Simulation summary

[LDA] Cu1 O1 [#131]: unit cell volume (4 atoms) = 41.36 Å³
[r2SCAN] Cu1 La2 Rh4 Sn3 [#115]: conventional cell volume (10 atoms) = 208.9 Å³
[PBE] As4 Ba1 Fe4 K1 [#65]: conventional cell volume = 407.2 Å³, number of formula units Z = 2
[r²SCAN+rVV10] Mg1 Rb2 S3 [#2]: cell volume V (Z = 2) = 353.3 Å³
[HSE06] F3 Mn2 [#216]: unit-cell volume (40 atoms) = 821.2 Å³, volume per atom = 20.53 Å³
[HSE06+D3(BJ)] Ba1 O6 S1 Se1 [#146]: volume of the conventional unit cell (hexagonal axes) = 581.4 Å³, number of atoms in the cell = 27
[PET-OMAD-S (machine-learned potential)] Sb1 Sn1 [#71]: conventional cell volume (Z = 2) = 112.5 Å³
[PBEsol] ordered Ba₀.₅Ca₀.₅GaBi [#10]: unit cell volume = 182.0 Å³, number of atoms in the cell = 6, volume per atom = 30.34 Å³
[PET-OMat-S (machine-learned potential)] Nb1 Ta1 [#123]: unit cell volume = 36.53 Å³, number of formula units Z = 1
[r²SCAN+rVV10] BaSrBi6 [P4/mmm]: unit cell volume = 260.6 Å³, number of formula units Z = 1
[PBEsol] Mg1 S2 Se1 Zn2 [#156]: volume of the unit cell (Z = 1) = 128.4 Å³, volume per atom = 21.40 Å³
[r²SCAN+rVV10] Be1 O48 Si21 V2 [#5]: volume of the unit cell (Z = 2) = 1790 Å³
[HSE06+D3(BJ)] In2ZrN2 [R-3m]: unit cell volume (hexagonal axes, 15 atoms) = 242.9 Å³
[r2SCAN] Ni3 Se4 Te2 [#12]: unit cell volume = 352.8 Å³, number of formula units Z = 2
[rev-vdW-DF2] Hf1 S3 Se3 Zr2 [#156]: volume of the unit cell (9 atoms) = 212.7 Å³
[LDA] Cu3Au-type Ni₃Sn: volume of the unit cell (Z = 1) = 48.21 Å³, volume per atom = 12.05 Å³
[PBEsol] MgYPt4 [F-43m]: unit cell volume (Z = 4) = 422.5 Å³
[MACE-MPA-0 (machine-learned potential)] C3 O8 Sn1 [#5]: unit cell volume = 237.5 Å³, number of formula units Z = 2
[r2SCAN] As1 Mn3 Sn1 [#115]: volume of the conventional unit cell = 105.7 Å³, number of formula units Z = 1, volume per atom = 21.13 Å³
[r2SCAN] Fe4 Ga2 Ta1 V1 [#139]: unit cell volume = 193.2 Å³, number of atoms in the cell = 16, volume per atom = 12.08 Å³
[r2SCAN] As3 Bi1 [#166] (remark: doubtful: it relaxed to a cell whose proportions differ from the given one's by over 8%): unit cell volume (hexagonal axes) = 654.3 Å³, number of atoms in the cell = 24, volume per atom = 27.26 Å³
[r2SCAN] Cd2 Pb1 Se1 Te2 [#8]: cell volume (Z = 2) = 436.5 Å³
[PBEsol] SnHfSi2O8 [Cmmm]: unit cell volume (Z = 2) = 241.1 Å³
[MACE-MPA-0 (machine-learned potential)] Ba2 Bi1 O6 Ta1 [#123]: unit cell volume (10 atoms) = 163.6 Å³
[r²SCAN+U] Cr1 Mo1 O12 V3 [#5]: volume of the unit cell (68 atoms) = 799.0 Å³, volume per atom = 11.75 Å³
[r²SCAN+rVV10] Hg1 Na2 S2 [#58]: unit cell volume = 244.8 Å³, number of formula units Z = 2, volume per atom = 24.48 Å³
[PBEsol] Ge2 La2 Sn1 [#127]: unit cell volume = 253.8 Å³, number of atoms in the cell = 10
[r2SCAN] LaMg9Pd3 [C2/m]: conventional cell volume (Z = 2) = 530.4 Å³
[r²SCAN+D4] Cl2 Zr1 [#194]: unit cell volume = 131.4 Å³, number of atoms in the cell = 6
[LDA] In3 Mg1 [#221]: volume of the conventional unit cell = 91.10 Å³, number of atoms in the cell = 4
[LDA] Cu3 O2 S3 Sr2 [#44]: cell volume V = 321.9 Å³, number of atoms in the cell = 20
[r2SCAN] rocksalt GaP [#225]: unit-cell volume = 133.8 Å³, number of atoms in the cell = 8